Calculated properties

compound	space group	functional	result
rhombohedral InYTeS	R3m	r2SCAN+rVV10	mean Bader basin volume (Y) 15.5 Å³; mean Bader basin volume (In) 30.8 Å³; mean Bader basin volume (Te) 39.8 Å³; mean Bader basin volume (S) 32.9 Å³
hexagonal MnCaO3	P6322	r2SCAN+U	mean Bader basin volume (Ca) 12.2 Å³; mean Bader basin volume (Mn) 6.7 Å³; mean Bader basin volume (O) 14.8 Å³
triclinic C12H8N2NaO8P	P-1	r2SCAN+rVV10	mean Bader basin volume (Na) 8.6 Å³; mean Bader basin volume (C) 10.0 Å³; mean Bader basin volume (P) 3.0 Å³; mean Bader basin volume (O) 16.4 Å³; mean Bader basin volume (N) 7.2 Å³; mean Bader basin volume (H) 5.4 Å³
CeNdH2Br4	P-6m2	r2SCAN+rVV10	mean Bader basin volume (Ce) 19.1 Å³; mean Bader basin volume (Nd) 18.2 Å³; mean Bader basin volume (H) 8.1 Å³; mean Bader basin volume (Br) 35.1 Å³
tetragonal Pd5Ca2Ge2	P4/mmm	DFT-r2SCAN	mean Bader basin volume (Ca) 12.7 Å³; mean Bader basin volume (Pd) 20.1 Å³; mean Bader basin volume (Ge) 17.9 Å³
monoclinic GaPO4	P21	DFT-r2SCAN	mean Bader basin volume (Ga) 8.7 Å³; mean Bader basin volume (P) 2.7 Å³; mean Bader basin volume (O) 18.2 Å³
hexagonal Ga7Pd12Sr2	P-6	DFT-r2SCAN	mean Bader basin volume (Sr) 17.7 Å³; mean Bader basin volume (Pd) 18.8 Å³; mean Bader basin volume (Ga) 13.7 Å³
C14H9N3O3	P21	r2SCAN+rVV10	mean Bader basin volume (C) 10.1 Å³; mean Bader basin volume (H) 6.3 Å³; mean Bader basin volume (O) 15.5 Å³; mean Bader basin volume (N) 13.2 Å³
orthorhombic GaZn5Mg6	Cmmm	DFT-r2SCAN	mean Bader basin volume (Mg) 6.4 Å³; mean Bader basin volume (Zn) 28.2 Å³; mean Bader basin volume (Ga) 31.3 Å³
tetragonal Pt9Mn2Hf	P4/mmm	DFT-r2SCAN	mean Bader basin volume (Hf) 11.1 Å³; mean Bader basin volume (Mn) 9.7 Å³; mean Bader basin volume (Pt) 17.1 Å³
orthorhombic GaAg4Sr	Cmmm	DFT-r2SCAN	mean Bader basin volume (Sr) 19.7 Å³; mean Bader basin volume (Ag) 21.8 Å³; mean Bader basin volume (Ga) 19.4 Å³
monoclinic BeLi4H6	Cc	DFT-r2SCAN	mean Bader basin volume (Li) 3.7 Å³; mean Bader basin volume (Be) 2.1 Å³; mean Bader basin volume (H) 13.8 Å³
tetragonal Pt2CoTi3	P4/mmm	DFT-r2SCAN	mean Bader basin volume (Ti) 9.8 Å³; mean Bader basin volume (Co) 16.1 Å³; mean Bader basin volume (Pt) 21.5 Å³
Li4TiTe3O12	P2	DFT-r2SCAN	mean Bader basin volume (Li) 3.3 Å³; mean Bader basin volume (Ti) 6.9 Å³; mean Bader basin volume (Te) 10.6 Å³; mean Bader basin volume (O) 14.4 Å³
orthorhombic Al3Cu2NiScY2	Amm2	DFT-r2SCAN	mean Bader basin volume (Y) 15.6 Å³; mean Bader basin volume (Sc) 11.8 Å³; mean Bader basin volume (Ni) 25.7 Å³; mean Bader basin volume (Cu) 23.7 Å³; mean Bader basin volume (Al) 15.1 Å³
orthorhombic IrDySi	Pnma	DFT-r2SCAN	mean Bader basin volume (Dy) 15.2 Å³; mean Bader basin volume (Ir) 23.5 Å³; mean Bader basin volume (Si) 14.6 Å³
monoclinic WP4O12	C2/c	r2SCAN+U	mean Bader basin volume (W) 11.2 Å³; mean Bader basin volume (P) 2.9 Å³; mean Bader basin volume (O) 16.8 Å³
hexagonal Cu9Mn3Nd2As7	P-6	DFT-r2SCAN	mean Bader basin volume (Nd) 19.2 Å³; mean Bader basin volume (Mn) 12.2 Å³; mean Bader basin volume (Cu) 12.9 Å³; mean Bader basin volume (As) 20.8 Å³
cubic PdFe15	Pm-3m	DFT-r2SCAN	mean Bader basin volume (Fe) 11.7 Å³; mean Bader basin volume (Pd) 16.3 Å³
triclinic PtNa6F12	P-1	DFT-r2SCAN	mean Bader basin volume (Na) 8.3 Å³; mean Bader basin volume (Pt) 12.6 Å³; mean Bader basin volume (F) 16.0 Å³
triclinic HfFeCsS3	P-1	DFT-r2SCAN	mean Bader basin volume (Cs) 35.6 Å³; mean Bader basin volume (Fe) 12.4 Å³; mean Bader basin volume (Hf) 12.5 Å³; mean Bader basin volume (S) 28.3 Å³
tetragonal Bi2Ra3O6	I4/mmm	DFT-r2SCAN	mean Bader basin volume (Ra) 29.0 Å³; mean Bader basin volume (Bi) 19.4 Å³; mean Bader basin volume (O) 16.3 Å³
monoclinic Rh3CaSb2	C2/m	DFT-r2SCAN	mean Bader basin volume (Ca) 13.7 Å³; mean Bader basin volume (Rh) 19.8 Å³; mean Bader basin volume (Sb) 21.8 Å³
hexagonal SnRhCe	P-62m	DFT-r2SCAN	mean Bader basin volume (Ce) 20.4 Å³; mean Bader basin volume (Rh) 22.6 Å³; mean Bader basin volume (Sn) 22.9 Å³